First-principles data

Task: estimate the MACE-MPA-0 (machine-learned potential) result for Sr2RuFeO6 (#123) (+0.75% uniaxial strain along [110]).
Answer: strain energy per atom 0.390 meV per atom and uniaxial normal stress (compression negative) 1.307 GPa